Calculated properties

r²SCAN+U predicts that Sr$_2$TaMoO$_6$ (space group I4/m) has a mass per unit volume of 6.93 g/cc.
r2SCAN meta-GGA gives ScReB$_4$ (space group P6/mmm) a mass per unit volume of 8.36 g/cc, a cohesive energy of 6.50 eV/atom and an electronic density of states at the Fermi level N(E$_F$) of 0.41 per eV per atom.
r2SCAN meta-GGA predicts that rhombohedral V$_2$O$_3$ has a mass per unit volume of 5.02 g/cc, a signed distance to the hull of all other phases (positive above) of -38 meV atom⁻¹ and a cohesive energy of 6.23 eV/atom. Experiment gives it a density of 5.0216 g/cm³ (karelianite, X-ray density) and a cohesive energy of 6.21 eV per atom (heats of formation).
DFT (PBE) gives GdOBr (space group Pmmn) a mass per unit volume of 5.03 g/cc, a signed distance to the hull of all other phases (positive above) of 59 meV atom⁻¹ and a cohesive energy of 5.57 eV/atom.
r2SCAN meta-GGA predicts that Na$_2$Sr(CO$_3$)$_2$ (space group R-3) has a mass per unit volume of 2.98 g/cc, a signed distance to the hull of all other phases (positive above) of 37 meV atom⁻¹ and a cohesive energy of 5.40 eV/atom.
r²SCAN+rVV10 gives CaSbTe2 (space group P4/mmm) a mass per unit volume of 5.47 g/cc, a signed distance to the hull of all other phases (positive above) of 105 meV atom⁻¹, a cohesive energy of 3.42 eV/atom and an electronic density of states at the Fermi level N(E$_F$) of 0.34 per eV per atom.
r2SCAN meta-GGA predicts that EuAgBi (space group P6$_3$mc) has a mass per unit volume of 9.27 g/cc, a signed distance to the hull of all other phases (positive above) of -27 meV atom⁻¹, a cohesive energy of 3.14 eV/atom and an electronic density of states at the Fermi level N(E$_F$) of 0.09 per eV per atom.
r2SCAN meta-GGA gives TlInS$_2$-III (space group P6$_3$/mmc) a mass per unit volume of 6.59 g/cc, a signed distance to the hull of all other phases (positive above) of -34 meV atom⁻¹ and a cohesive energy of 3.30 eV/atom.